formula, functional, remark, effective metal work function [eV]
Tl3Co on amorphous HfO2, DFT-r2SCAN, a learned potential made the glass; this method failed a lab check: effective work function on HfO₂, 3.88
"largely disordered ScSr/a-Al2O3, with 7 O/nm² at the interface", DFT-r2SCAN, a learned potential made the glass; this method failed its lab check, 3.139
"crystalline TaTc/a-HfO2, with 4.5 O/nm² at the interface", DFT-r2SCAN, a learned potential made the glass; this method failed its lab check, 4.120
AgBa/a-Al2O3, DFT-r2SCAN, a learned potential made the glass; this method failed a lab check: effective work function on HfO₂, 3.22
Zn3Sb/a-Al2O3, DFT-r2SCAN, a learned potential made the glass; this method failed a lab check: effective work function on HfO₂, 3.891
TlW on amorphous ZrO2, DFT-r2SCAN, a learned potential made the glass; this method failed a lab check: effective work function on HfO₂, 4.078
ScZn/a-HfO2, DFT-r2SCAN, a learned potential made the glass; this method failed a lab check: effective work function on HfO₂, 3.37
Zr3Pt/a-HfO2, DFT-r2SCAN, a learned potential made the glass; this method failed a lab check: effective work function on HfO₂, 3.475
"largely disordered Ba3Ru/a-Al2O3, with 4.5 O/nm² at the interface", DFT-r2SCAN, a learned potential made the glass; this method failed its lab check, 2.968